When I4/mmm VNi3(101) on P63/mmc MoS2(0001) is calculated with r²SCAN+rVV10 (remark: this method failed a lab check: work of separation), the work of separation is 1.80 J/m². We ran r²SCAN+rVV10 on rhombohedral BaNiF6(10-10) on top of cubic Sc2O3(100) and found that its work of separation is 1.05 J/m², its shortest distance across is 2.00 Å and its interface dipole is 1.41 eV. We ran r²SCAN+rVV10 on Fm-3m NaCl(100) on R-3 ZnPdF6(11-20) and found that its work of separation is 0.439 J/m², its shortest distance across is 2.22 Å and its interface dipole is -1.27 eV. When orthorhombic NiGe(101) on top of tetragonal MoSi2(110) is calculated with r²SCAN+rVV10, the work of separation is 3.59 J/m², the shortest distance across is 2.17 Å and the contact potential is 0.55 eV. When cubic MgCu2(100) on top of orthorhombic Zr3AlN(010) is calculated with r²SCAN+rVV10, the work of separation is 3.32 J/m², the shortest distance across is 2.48 Å and the contact potential is 0.34 eV. We ran r²SCAN+rVV10 on cubic TiN(100) on top of cubic CaSe(100), coincidence cell 2 (remark: this method failed a lab check: work of separation) and found that its work of separation is 0.586 J/m². We ran r²SCAN+rVV10 on hexagonal VB2(10-11) on top of rhombohedral AlF3(11-20) (remark: this method failed a lab check: work of separation) and found that its work of separation is 0.488 J/m². When rhombohedral InGaZnO4(11-20) on top of tetragonal PbTiO3(100) is calculated with r²SCAN+rVV10, the work of separation is 1.84 J/m², the shortest distance across is 1.99 Å and the interface dipole is 0.13 eV. When cubic Mo(100) on top of cubic Pd3Sn(100) is calculated with r²SCAN+rVV10, the work of separation is 4.02 J/m², the shortest distance across is 2.51 Å and the contact potential is -0.988 eV. We ran r²SCAN+rVV10 on orthorhombic Cr3C2(001) on top of orthorhombic Si2N2O(110) (remark: this method failed a lab check: work of separation) and found that its work of separation is 2.72 J/m². We ran r²SCAN+rVV10 on tetragonal MoO2(101) on top of cubic Rh2P(110) and found that its work of separation is 2.06 J/m² and its shortest distance across is 2.04 Å. When Ia-3 Y2O3(110) on F-43m GaP(110) is calculated with r²SCAN+rVV10, the work of separation is 1.58 J/m², the shortest distance across is 1.90 Å and the interface dipole is -2.69 eV.